Computed values

- Rb2HfClBr5 in I4mm, No. 107: PBEsol theoretical band gap 3.07 eV
- NbPtB in Cmcm: r2SCAN mean Bader charge (Nb) 1.53 e, mean Bader charge (Pt) -0.78 e, mean Bader charge (B) -0.75 e